Bi2SrBa3S (Immm) / r²SCAN shifted to the HSE06 gap+SOC / computed E_onset − E_g 0.21 eV / direct optical absorption onset E_onset at 10 μm⁻¹ 1.39 eV / direct absorption coefficient at 589 nm 26 per μm / ideal solar conversion efficiency of a 0.5 micron thick PV cell without phonon-assisted absorption 17.3 %
Hg2PbCs2Te4 (C2/m) / r²SCAN+rVV10 shifted to the HSE06 gap / computed E_onset − E_g 0.39 eV / direct optical absorption onset E_onset at 10 μm⁻¹ 2.29 eV / direct absorption coefficient at 589 nm 6.5 per μm / ideal solar conversion efficiency of a 0.5 micron thick PV cell without phonon-assisted absorption 21.3 %